HSE06 predicts that manganese substituting for niobium (site 2 of 4) in orthorhombic TiTaNb$_6$ intermetallic (space group Amm2) (on 1 of 24 sublattice sites) has an electronic density of states near the Fermi level (within about 0.4 eV) of 1.018 states/eV per atom.
HSE06 gives CrCu3Te3Se (space group R3m) an electronic density of states near the Fermi level (within about 0.4 eV) of 0.386 states/eV per atom, a spin polarization around the Fermi energy of 31.22 %, a maximum atom-resolved spin moment of 2.905 μ_B and a mixing enthalpy with respect to P$\bar{4}$3m CrCu$_3$Se$_4$ and P$\bar{4}$3m CrCu$_3$Te$_4$ of 1.799 meV atom⁻¹.
r2SCAN predicts that copper substituting for lithium in cubic LiPd$_2$ intermetallic (space group Fd$\bar{3}$m) (on 1 of 8 sublattice sites) has an electronic density of states near the Fermi level (within about 0.4 eV) of 0.447 states/eV per atom.
HISS gives trigonal Au$_4$Ga$_3$Sn$_3$ intermetallic (space group P3m1) (remark: doubtful) an electronic density of states near the Fermi level (within about 0.4 eV) of 0.291 states/eV per atom.
PBEsol predicts that Mg2Mo4NiRh5 (space group I4/mmm) (+2% biaxial strain in the (001) plane, other dimensions held) has an electronic density of states near the Fermi level (within about 0.4 eV) of 0.732 states/eV per atom and an average in-plane normal stress (+ tensile, − compressive) of 8.987 GPa.
PBEsol gives tetragonal BaMgCuAs$_2$ (barium magnesium copper arsenide) (space group I$\bar{4}$m2) an electronic density of states near the Fermi level (within about 0.4 eV) of 0.430 states/eV per atom.
LDA gives monoclinic GaBiS$_2$ (gallium bismuth sulfide) (space group P2/c) an electronic density of states near the Fermi level (within about 0.4 eV) of 0.122 states/eV per atom.
OFR2 gives trigonal Ta$_8$Nb$_4$Si$_4$C$_{15}$P (space group P3m1) an electronic density of states near the Fermi level (within about 0.4 eV) of 0.383 states/eV per atom.
PBEsol predicts that monoclinic ordered Sc$_2$S$_{0.5}$Se$_{2.5}$ (space group C2/m) has an electronic density of states near the Fermi level (within about 0.4 eV) of 0.181 states/eV per atom.
TASK predicts that orthorhombic PbAg<sub>2</sub>BeTe<sub>4</sub> (space group No. 40) has an electronic density of states near the Fermi level (within about 0.4 eV) of 0.397 states/eV per atom.
HISS predicts that orthorhombic ordered CrTa$_{0.5}$Nb$_{0.5}$C$_2$ (space group Cmmm) has an electronic density of states near the Fermi level (within about 0.4 eV) of 0.117 states/eV per atom, a spin polarization around the Fermi energy of 4.99 % and a maximum atom-resolved spin moment of 2.624 μ_B.
r2SCAN gives tantalum substituting for titanium in trigonal TiPdGe (titanium palladium germanide) (space group P31m) (on 1 of 9 sublattice sites) an electronic density of states near the Fermi level (within about 0.4 eV) of 0.545 states/eV per atom.
r2SCAN predicts that rhombohedral Ca$_3$Cu$_7$MgZn intermetallic (space group R$\bar{3}$m) (R$\bar{3}$m atomic arrangement with 0% mixed pairs) has an electronic density of states near the Fermi level (within about 0.4 eV) of 0.464 states/eV per atom and an energy relative to the R3m ordering of 5.246 meV atom⁻¹.
PBEsol predicts that ScHf2Cu9 (space group C2/m) has an electronic density of states near the Fermi level (within about 0.4 eV) of 0.803 states/eV per atom.
r²SCAN-L predicts that a neutral Ta vacancy in TaCo4Ag (space group F-43m) (24-atom cell) has an electronic density of states near the Fermi level (within about 0.4 eV) of 1.124 states/eV per atom, a spin polarization around the Fermi energy of -58.69 %, a total magnetic moment per cell of 20.11 μ_B and a maximum atom-resolved spin moment of 1.433 μ_B.
r²SCAN+rVV10 predicts that zinc substituting for palladium in tetragonal Pd$_4$NiAlP (palladium nickel aluminum phosphide) (space group P4/mmm) (on 1 of 16 sublattice sites) has an electronic density of states near the Fermi level (within about 0.4 eV) of 0.312 states/eV per atom.